{"compound": "VF3", "space_group": "I41/a", "method": "r2SCAN+U", "E_VBM − E_VBM(opposite spin) [eV]": 3.81, "conduction band edge splitting ΔE_c between spin channels [eV]": 1.35}
{"compound": "VMnRuAl", "space_group": "No. 99", "method": "DFT (r2SCAN)", "minimum V–Mn interatomic distance [Å]": 2.56, "minimum Ru–Al interatomic distance [Å]": 2.57}
{"compound": "Cr23C6-type Fe23B6", "space_group": "No. 225", "method": "r2SCAN, for its lowest face", "surface energy γ [J/m2]": 2.40, "workfunction ϕ [eV]": 4.08}
{"compound": "CsLiHfS3", "space_group": "No. 63", "method": "hybrid DFT (HSE06)", "computed minimum direct band gap [eV]": 2.67, "computed E_gap with SO coupling [eV]": 2.46, "computed minimum direct band gap with spin-orbit coupling [eV]": 2.64}
{"compound": "LaNiO2(O2)", "space_group": "No. 2", "method": "r2SCAN+U", "mean vibrational wavenumber of the La sublattice [cm^-1]": 124, "mean vibrational wavenumber of the Ni sublattice [cm^-1]": 294, "mean vibrational wavenumber of the O sublattice [cm^-1]": 422}
{"compound": "ZrAu (001) surface", "space_group": "No. 129", "method": "DFT (LDA)", "WF [eV]": 5.16}
{"compound": "IrSn", "space_group": "No. 191", "method": "DFT (r2SCAN)", "average net Bader charge per Ir atom [e]": -0.85, "average net Bader charge per Sn atom [e]": 0.85}
{"compound": "YAuGa", "space_group": "No. 194", "method": "DFT (r2SCAN)", "minimum Au–Ga interatomic distance [Å]": 2.59, "minimum Y–Au interatomic distance [Å]": 3.15}
{"compound": "Hg3MnS2F6", "space_group": "No. 164", "method": "r2SCAN+U+rVV10 shifted to the HSE06 gap", "RI (long-wavelength limit)": 2.03, "optical dielectric constant": 4.11, "refractive index at 589 nm": 2.09, "long-wavelength Δn": 0.207, "refractive-index anisotropy at 589 nm": 0.232, "Abbe number": 23}
{"compound": "2H-WSe2", "space_group": "P63/mmc", "system": "N on Se's site", "method": "hybrid DFT (HSE06)", "total magnetic moment in charge state 0 [μ_B]": 1, "total magnetic moment in charge state -1 [μ_B]": 0}
{"compound": "Rb2CoPd2S4", "space_group": "No. 69", "method": "r2SCAN+rVV10", "average net Bader charge per Rb atom [e]": 0.82, "average net Bader charge per Co atom [e]": 0.65, "average net Bader charge per Pd atom [e]": 0.23, "average net Bader charge per S atom [e]": -0.69}
{"compound": "YGa2(10-11) [P6/mmm]/Pd4S(100) [P-42_1c] junction", "method": "r2SCAN+rVV10", "ideal work of separation [J/m2]": 3.52, "shortest nearest-neighbor distance across the interface [Å]": 2.38, "work function of YGa2 minus that of Pd4S [eV]": -0.72}